Computed values

- C9H9N3O2 (P-1): r2SCAN+rVV10 cell volume V 408.0 Å³, number of formula units Z 2
- MnCoNi2 (Pmmm): PBE cell volume V 44.95 Å³, number of atoms in the cell 4, volume per atom 11.24 Å³